First-principles data

r²SCAN+rVV10 run on BaCu2Bi2 (#129) finished: interband imaginary permittivity ε″ at 3 eV = 14, interband imaginary permittivity ε″ at 5 eV = 7.5
DFT-HSE06 run on SrYCuTe3 (#63) finished: computed smallest direct gap = 1.52 eV
DFT-r2SCAN run on CrMn5Co2 (#139) finished: (ρλ)_max (worst transport axis) = 22.9 ×10⁻¹⁶ Ω m², spin polarization of the current = 24 %
DFT-r2SCAN run on crystalline MoTaC2 on amorphous HfO2 (remark: a learned potential made the glass) finished: vacuum work function of the separated metal slab = 3.869 eV, work of separation with slabs frozen at the interface geometry = 1.851 J m⁻²
r²SCAN+rVV10 run on MnZnSe2 (#115) finished: volume per atom = 22.8 Å^3/atom
DFT-HSE06 run on RhO(PO4) (C2/c) finished: computed energy gap for one spin direction = 3.64 eV
DFT-r2SCAN run on Ni5GeB2 (#140) finished: occupation n_2p per B atom = 2.7, normalized first moment of the occupied B 2p projected density of states about E_F = -5.32 eV
r²SCAN+rVV10 run on BaCaNiZn (#160) finished: (ρλ)_max (worst transport axis) = 32.5 ×10⁻¹⁶ Ω m²
DFT-HSE06 run on PtGe (#194) finished: density of states within about 0.2 eV of the Fermi energy = 0.309 states/eV per atom, avg. Fermi velocity v_F = 10.99 10⁵ m/s
DFT-PBEsol run on CuIn3P2Te2 (#115) finished: lowest optical-branch frequency at the BZ center (negative for an imaginary mode) = 42.49 cm-1, average κ_L at 300 K = 11.24 W/mK, κ_ph(300 K) perpendicular to the c axis = 12.74 W/mK, lattice thermal conductivity κ_L along c at 300 K = 8.240 W/mK, average lattice thermal conductivity of the isotopically pure crystal at 300 K = 11.41 W/mK
DFT-r2SCAN run on Bi14O20(SeO4) (#1) finished: distance to the convex hull = 0.0 meV/atom, cohesion energy = 3.89 eV per atom, volumetric mass density = 8.52 g/cm³, SOC-corrected formation energy = -1.098 eV per atom
DFT-r2SCAN run on Y3MgNi8 (R3m) finished: volume per atom = 14.5 Å^3/atom